monoclinic GdY$_3$O$_6$ (C2, #5) was studied in DFT (r2SCAN), where its elastic constant (C44) equals 72.2 GPa, its elastic constant (C55) equals 53.5 GPa, its elastic constant (C66) equals 72.3 GPa, its elastic constant (C15) equals 0.3 GPa, its elastic constant (C25) equals 0.1 GPa and its elastic constant (C35) equals 0.4 GPa.

La5GeS4 (I4/m) was studied in r²SCAN+rVV10, where its elastic constant (C11) equals 172 GPa, its elastic constant (C12) equals 43.4 GPa, its elastic constant (C13) equals 23.5 GPa, its elastic constant (C33) equals 191 GPa, its elastic constant (C44) equals 27.7 GPa and its elastic constant (C66) equals 47.4 GPa.

Eu3GaP3 (Cmce) was studied in r²SCAN+rVV10, where its elastic constant (C44) equals 32.3 GPa, its elastic constant (C55) equals 27.1 GPa and its elastic constant (C66) equals 27.5 GPa.

Within DFT (r2SCAN), monoclinic Sr$_2$ZnF$_6$ (P2$_1$/c, #14) is found to have an elastic constant (C44) of 31.3 GPa, an elastic constant (C55) of 23.5 GPa, an elastic constant (C66) of 32.8 GPa, an elastic constant (C15) of 0.5 GPa, an elastic constant (C25) of -1.7 GPa and an elastic constant (C35) of 8.0 GPa.

monoclinic BaPO$_3$F (P2$_1$/c, #14) was studied in DFT (r2SCAN), where its elastic constant (C46) equals 1.0 GPa.

Within DFT (r2SCAN), monoclinic Ca$_3$Ag$_4$Zn$_2$ (C2/m, #12) is found to have an elastic constant (C44) of 17.3 GPa, an elastic constant (C55) of 18.8 GPa, an elastic constant (C66) of 19.8 GPa, an elastic constant (C15) of -5.3 GPa, an elastic constant (C25) of -10.8 GPa and an elastic constant (C35) of -9.7 GPa.

monoclinic NaLa(SeO$_3$)$_2$ (P2$_1$/c, #14) was studied in DFT (r2SCAN), where its elastic constant (C46) equals -4.1 GPa.

triclinic CuCd$_2$(PO$_4$)$_2$ (P$\bar{1}$, #2) was studied in DFT (r2SCAN), where its elastic constant (C11) equals 139 GPa, its elastic constant (C12) equals 66.5 GPa, its elastic constant (C13) equals 64.1 GPa, its elastic constant (C22) equals 120 GPa, its elastic constant (C23) equals 73.5 GPa and its elastic constant (C33) equals 140 GPa.

Within DFT (r2SCAN), Zr2PtGe2 (C2/m) is found to have an elastic constant (C11) of 272 GPa, an elastic constant (C12) of 132 GPa, an elastic constant (C13) of 90.0 GPa, an elastic constant (C22) of 225 GPa, an elastic constant (C23) of 124 GPa and an elastic constant (C33) of 225 GPa.

Within DFT (r2SCAN), tetragonal Ta$_4$Nb$_3$Fe (P4/mmm, #123) is found to have an elastic constant (C11) of 269 GPa, an elastic constant (C12) of 145 GPa, an elastic constant (C13) of 149 GPa, an elastic constant (C33) of 270 GPa, an elastic constant (C44) of 50.5 GPa and an elastic constant (C66) of 48.9 GPa.

Within r²SCAN+U, monoclinic BaYCoMnO$_5$ (Cm, #8) is found to have an elastic constant (C44) of 51.7 GPa, an elastic constant (C55) of 56.9 GPa, an elastic constant (C66) of 49.6 GPa, an elastic constant (C15) of -1.5 GPa, an elastic constant (C25) of 1.4 GPa and an elastic constant (C35) of -0.1 GPa.

Zr2Ti3In3 (Immm) was studied in DFT (r2SCAN), where its elastic constant (C44) equals 72.7 GPa, its elastic constant (C55) equals 74.7 GPa and its elastic constant (C66) equals 68.5 GPa.